According to DFT-r2SCAN, Y3Co3Si7 in #38 has a square root of the Fermi-surface average of v_F² of 4.07 10⁵ m/s.
According to DFT-r2SCAN, Ti2Rh in #139 has a square root of the Fermi-surface average of v_F² of 4.79 10⁵ m/s.